compound	space group	method	result
GeSb2S2Te2	R3m	r2SCAN+rVV10	conventional cell volume (hexagonal axes) 569.2 Å³; number of formula units Z 3
CoYC	P42/mmc, #131	r²SCAN	conventional cell volume 91.62 Å³; number of formula units Z 2